We ran r2SCAN on the (100) surface of KNH2SO3 in Pbcm (ending in K over N) and found that its surface energy is 0.28 J m⁻².
When the (111) surface plane of Pd6Ag2B in Fm-3m, no. 225 (4.6 Å thick) is calculated with HSE12s (remark: doubtful: it includes the strain energy of another functional's geometry), the surface energy is 1.10 J m⁻².
When the (101) surface plane of CaPd2Si in Pnma, no. 62 is calculated with r2SCAN, the surface energy is 1.11 J m⁻².
We ran r2SCAN on the (11-20) surface of Hf2Ni4ZnAl in P-3m1 (10.1 Å film) and found that its surface energy is 2.15 J m⁻².
We ran r2SCAN on the (10-10) surface of MgAlNbWN4 in P3m1 (remark: may be polar) and found that its surface energy is 2.31 J m⁻².
We ran r2SCAN on the (010) surface of LaAu2Al3 in C2/m and found that its surface energy is 1.26 J m⁻².
We ran r²SCAN+U on the (100) surface of Bi2FeGaO6 in P1 and found that its surface energy is 0.70 J m⁻².
When the (010) surface plane of YBi15O24 in Pm, no. 6 is calculated with r2SCAN, the surface energy is 0.37 J m⁻².
We ran r2SCAN on the (221) surface plane of NbNi4As2 in P42/mnm, no. 136 (spin-paired calculation) and found that its surface energy is 1.57 J m⁻².
When the (111) surface of Zr2BeSi2As2 in P-4m2 is calculated with PBEsol, the surface energy is 1.54 J m⁻².
We ran HSE06 on the (010) surface plane of Cu2SnTe3 in Imm2, no. 44 (12.9 Å thick) (remark: doubtful: it includes the strain energy of another functional's geometry) and found that its surface energy is 0.23 J m⁻².
When the (201) surface of ScCu4Al in Cmmm is calculated with r2SCAN, the surface energy is 1.68 J m⁻².